With r²SCAN+U, we obtain for FeInF6 [P-31c, No. 163] (600 K) a median free path (heat carriers) of 9.9 nm, a median speed (heat carriers) of 2.6 km/s and a median lifetime (heat carriers) of 3.6 ps. With DFT (r2SCAN), we obtain for ThNi5 [P6/mmm] a net spin moment (with spin-orbit coupling) of 1.22 μB per formula unit.